Simulation summary

Q: What does r2SCAN meta-GGA give for Li4UO5 (I4/m)?
A: The unit-cell volume (Z = 2) is 198.6 Å³.

Q: What does DFT-LDA give for Mn2PBr (P3m1) (remark: doubtful: the cell isn't fully relaxed)?
A: The volume of the conventional unit cell is 67.67 Å³ and the number of formula units Z is 1.

Task: estimate the DFT (PBEsol) result for V2Se3 (P21/m).
Answer: volume of the conventional unit cell 171.3 Å³ and number of atoms in the cell 10

Task: estimate the r2SCAN meta-GGA result for Ag3In2 (Fddd).
Answer: volume of the unit cell 805.9 Å³, number of formula units Z 8 and volume per atom 20.15 Å³

Task: estimate the r2SCAN meta-GGA result for Sc2FeNi4AlB2 (P4/mbm).
Answer: unit cell volume 228.2 Å³ and number of formula units Z 2

Task: estimate the r2SCAN meta-GGA result for HgCd4Se2Te3 (R3m).
Answer: volume of the conventional unit cell (hexagonal axes) 980.3 Å³ and number of formula units Z 3

Q: What does r2SCAN meta-GGA give for TiB12 (Fm-3m)?
A: The volume of the conventional unit cell (52 atoms) is 395.5 Å³.

Q: What does r2SCAN meta-GGA give for Li3Al4AsS6 (R3)?
A: The conventional cell volume (hexagonal axes, Z = 3) is 850.5 Å³.

Task: estimate the LAK result for NbN (Fm-3m).
Answer: volume of the conventional unit cell 88.16 Å³ and number of formula units Z 4

Q: What does SOGGA give for CaAgYZn (P4mm)?
A: The volume of the unit cell (Z = 1) is 91.98 Å³ and the volume per atom is 23.00 Å³.

Q: What does r2SCAN meta-GGA give for MnGa (C2/m)?
A: The unit cell volume (16 atoms) is 228.8 Å³ and the volume per atom is 14.30 Å³.

Task: estimate the DFT (PBEsol) result for CsRb3Rh2Sb4 (Amm2).
Answer: cell volume V 685.1 Å³ and number of atoms in the cell 20

Task: estimate the r2SCAN+rVV10 result for Zn2SeS (P-4m2).
Answer: conventional cell volume (4 atoms) 83.36 Å³

Q: What does DFT (PBEsol) give for BaSrPdAg (Amm2)?
A: The unit cell volume is 238.0 Å³ and the number of atoms in the cell is 8.

Q: What does r2SCAN meta-GGA give for MgZr3Fe8 (R3m)?
A: The volume of the unit cell (hexagonal axes) is 525.2 Å³, the number of atoms in the cell is 36 and the volume per atom is 14.59 Å³.

Task: estimate the r2SCAN meta-GGA result for HfSiAs (P4/nmm).
Answer: cell volume V 106.0 Å³ and number of atoms in the cell 6